Computed values

## monoclinic HfO2 (P21/c), Sn on Hf's site next to Sr on Hf's site
HSE06 results
remark: some electrons of Sn_Hf–Sr_Hf(-4) may be the host's own
net spin moment (charge -4): 0 μB

## 4H-SiC, (Mg_Si–V_C) defect complex
HSE06 results
net spin moment (charge +1): 1 μB
net spin moment (charge 0): 0 μB
net spin moment (charge -1): 1 μB
net spin moment (charge -2): 0 μB